First-principles data

CdIn (space group Pm-3m, #221) / rev-vdW-DF2 / cell volume V (Z = 1): 50.25 Å³
BiScSe (space group P4/nmm) / r²SCAN / cell volume V: 153.9 Å³ / number of atoms in the cell: 6
rhombohedral Ca3SiO5 (space group R3m) / r²SCAN / cell volume V (hexagonal axes): 1089 Å³ / number of formula units Z: 9
rock salt ZrC (space group Fm-3m, #225) / GGA-PBE / cell volume V: 103.9 Å³ / number of atoms in the cell: 8 / volume per atom: 12.99 Å³
Sn2C3Si3 (space group Pm) / PET-OMat-S (machine-learned potential) / cell volume V (Z = 1): 139.4 Å³
Li3Cr2VO6 (space group C2/m, #12) / r2SCAN+U / cell volume V (24 atoms): 211.2 Å³ / volume per atom: 8.800 Å³
TiMo3W2PtIr (space group Pm) / GGA-PBEsol / cell volume V (8 atoms): 121.8 Å³
La2NiLiSb4 (space group P-4m2) / GGA-PBE / cell volume V: 201.2 Å³ / number of formula units Z: 1
Ru3Zn (space group Pbcm, #57) / r²SCAN / cell volume V (Z = 4): 216.8 Å³
AgAu3O4 (space group P1, #1) / GGA-PBEsol / cell volume V (Z = 2): 249.9 Å³ / volume per atom: 15.62 Å³
CoRu2Ir9 (space group P4/mmm) / r²SCAN / cell volume V (Z = 1): 166.4 Å³
Nb2C (space group Pnma, #62) / vdW-DF3-opt2 / cell volume V: 167.3 Å³ / number of formula units Z: 4
MgPb2 (space group Pnma, #62) / HSE06 / cell volume V (Z = 4): 335.0 Å³
rock salt SnP (space group Fm-3m, #225) / r²SCAN / cell volume V: 171.2 Å³ / number of formula units Z: 4
CdZnSn2O6 (space group R3, #146) / GGA-PBE / cell volume V (hexagonal axes): 382.0 Å³ / number of formula units Z: 3 / volume per atom: 12.73 Å³
ordered Ba0.25Sr0.5Ca0.25S (space group P2/m, #10) / r²SCAN / cell volume V: 223.6 Å³ / number of atoms in the cell: 8
Mg3HgS4 (space group P-43m, #215) / GGA-PBEsol / cell volume V: 185.5 Å³ / number of formula units Z: 1 / volume per atom: 23.19 Å³
Mg2ScNi (space group P6_3cm, #185) / GGA-PBE / cell volume V: 446.4 Å³ / number of atoms in the cell: 24 / volume per atom: 18.60 Å³
InSbO3 (space group R3m) / r²SCAN / cell volume V (hexagonal axes, 15 atoms): 237.4 Å³
V5Pt3 (space group P-4m2, #115) / r²SCAN / cell volume V: 111.7 Å³ / number of atoms in the cell: 8 / volume per atom: 13.97 Å³
TiCrRu2N2 (space group P4mm, #99) / PET-OMat-S (machine-learned potential) / cell volume V (Z = 1): 66.96 Å³
Co2NiSiO4 (space group Fmm2, #42) / HSE06 / cell volume V (Z = 4): 356.6 Å³ / volume per atom: 11.14 Å³
K3NaH4 (space group Pm-3m, #221) / r²SCAN / cell volume V: 165.7 Å³ / number of formula units Z: 1 / volume per atom: 20.71 Å³
HfSnS4 (space group Cmmm) / GGA-PBEsol / cell volume V (12 atoms): 270.4 Å³